La2NiGeO6 (R-3) / PBE+U / net magnetisation per formula unit 0.00 Bohr magnetons
Tl2TeO3 (Pban, orthorhombic) / r2SCAN / net moment per formula unit 0.00 μB
Ce2MnSe4 (P21, monoclinic) / r2SCAN (remark: the magnetic order is undecided) / total magnetic moment per formula unit 1.00 μB
Sc11Fe4In9 (Cmmm, orthorhombic) / r2SCAN / magnetic moment 0.00 μB/formula unit
NiMnF6 (I4/m, tetragonal) / r2SCAN+U / total spin moment per formula unit 5.00 μB
TiV2O4 (Imma) / r2SCAN / magnetic moment 0.00 μB/formula unit
Ba2PdGa3 (Pmm2, orthorhombic) / r2SCAN / total spin moment per formula unit 0.00 μB
Ni3Pd4 (C2/m, monoclinic) / r2SCAN / net magnetisation 3.92 μB per formula unit